DFT results

FePd8 in I4/mmm by r2SCAN => net magnetic moment 6.3 μB/formula unit
Li2NiOF2 in P4/nmm by r2SCAN => net magnetic moment 0.00 μB/formula unit